{"compound": "Rh(111) on Sn-ended SrSnO3(010) (orthorhombic perovskite structure)", "method": "r2SCAN+rVV10 with HSE06 band edges", "barrier height ΦBn [eV]": 1.19}
{"compound": "ThLi₂Rb₂O₄", "space_group": "C2/m", "method": "DFT-r2SCAN", "VB1–VB2 splitting [eV]": 0.16}